Computed values

Crystal & Space group & Case & lab value & Functional & Result \\
\hline
Nb3WNi4Si4 & Pm & -0.8% biaxial strain in the (001) plane & - & PET-MAD-S 1.6 (machine-learned potential) & cell volume per atom 13 Å3/atom \\
NaMnO2 & P21/c & - & NaMnO2 (β, Pmmn): density 4.2 g/cm³ & r2SCAN+U & ρ 4.29 g/cm^3 \\